* intermetallic TaRu3 (space group Pm-3m, no. 221): r²SCAN relative increase in electrical resistivity with temperature at 300 K 0.36 % per K, ρ(77 K) 2.0 μΩ-cm, 8 nm wire resistivity at 300 K along the best of three axes 19 μΩ-cm, electronic mean free path λ at T = 300 K weighted by contribution to the current 5.0 nm, Drude scattering time τ at 300 K 6.0 fs, carrier thermal conductivity at 300 K according to the Wiedemann–Franz law 57 W/m-K
* intermetallic LiRuSn4 (space group I4/mcm, no. 140): r²SCAN relative increase in electrical resistivity with temperature at 300 K 0.35 % per K, ρ(77 K) 6.8 μΩ-cm, 8 nm wire resistivity at 300 K along the best of three axes 29 μΩ-cm, electronic mean free path λ at T = 300 K weighted by contribution to the current 6.0 nm, Drude scattering time τ at 300 K 9.4 fs, carrier thermal conductivity at 300 K according to the Wiedemann–Franz law 19 W/m-K